DFT results

Formula	Space group	Theory	Remark	Total spin moment [μB per formula unit]
Pt<sub>5</sub>Si<sub>2</sub>	C2/c, no. 15	r2SCAN meta-GGA	-	0.00
UCrO4	P21/c	r2SCAN meta-GGA	another spin order may be lower	4.00